| Compound | Symmetry | Method | Result |
|---|---|---|---|
| orthorhombic beryllium nickel palladium oxide (BeNiPdO₄) | Imma, No. 74 | r²SCAN+U | Neel temperature 19 K; mean field temperature 35 K; Curie Weiss temperature -6.5 K; magnon bandwidth 18 meV; fastest magnon speed 3.3 km/s |
| orthorhombic Sc-Ga compound ScGa | Cmmm, No. 65 | DFT-r2SCAN | Neel temperature 122 K; mean field temperature 168 K; Curie Weiss temperature 84 K; magnon bandwidth 514 meV; fastest magnon speed 58 km/s |
| monoclinic titanium chloride (TiCl₃) | C2/m, No. 12 | r²SCAN+U+rVV10 | Neel temperature 3.9 K; mean field temperature 43 K; Curie Weiss temperature -30 K; magnon bandwidth 13 meV; fastest magnon speed 4.4 km/s |
| tetragonal manganese iron fluoride (Mn₂FeF₆) | P4₂/mnm, No. 136 | r²SCAN+U | Neel temperature 61 K; mean field temperature 81 K; Curie Weiss temperature -75 K; magnon bandwidth 11 meV; fastest magnon speed 3.0 km/s; slowest magnon speed 2.1 km/s |